{"compound": "cubic Ti3CaO6", "space_group": "No. 206", "method": "r2SCAN", "remark": "the magnetic order is undecided", "magnetization M [μ_B/atom]": 0.0}
{"compound": "SrYAuTe3", "space_group": "P21/m", "system": "holes", "method": "r2SCAN + spin-orbit coupling", "remark": "The undoped crystal's own electrons and holes change the coefficient by 10 μV/K or more up to 10¹⁸ per cm³ at 600 K and up to 10¹⁹ at 900 K, and the second set's often at heavier doping and lower temperature too. Those values hang on the gap, and on giving electrons and holes the same relaxation time. r2SCAN usually makes a gap too narrow. HSE06 gives these bands a gap of 0.79 eV", "Seebeck coefficient (1e+18 cm⁻³ doping, 900 K) [μV K⁻¹]": 21, "Seebeck coefficient (1e+19 cm⁻³ doping, 900 K) [μV K⁻¹]": 308, "Seebeck coefficient (1e+20 cm⁻³ doping, 900 K) [μV K⁻¹]": 188, "Seebeck coefficient (1e+21 cm⁻³ doping, 900 K) [μV K⁻¹]": 57}
{"compound": "triclinic Sb2S3", "space_group": "No. 2", "method": "HSE06", "calculated 1L band gap [eV]": 3.11}
{"compound": "AlSi29C29N", "space_group": "P31m", "method": "HSE06", "calculated energy band gap [eV]": 2.4}
{"compound": "(001)-oriented tetragonal BeSr2N2 surface", "space_group": "No. 139", "method": "r2SCAN", "specific surface energy [J m⁻²]": 0.8}
{"compound": "trigonal CdMoNbC", "space_group": "No. 164", "method": "HSEsol", "calculated energy band gap [eV]": 0.0}
{"compound": "orthorhombic Ga2Fe", "space_group": "No. 47", "method": "HSE06", "electronic density of states near the Fermi level (within about 0.4 eV) [states/eV per atom]": 0.269, "Voigt–Reuss–Hill shear modulus [GPa]": 45.32, "Hill-averaged Young's modulus [GPa]": 112.8, "highest Γ-point phonon frequency of the simulation cell [1/cm]": 292.6, "largest on-site spin moment [μB]": 2.792, "Poisson's ratio (Voigt–Reuss–Hill average)": 0.244}
{"compound": "orthorhombic Al3Cu2AuZrSc2", "space_group": "No. 38", "method": "PET-OMat-S (machine-learned potential)", "frequency of the lowest Γ-point optical mode (negative values denote imaginary frequencies) [1/cm]": 103.5}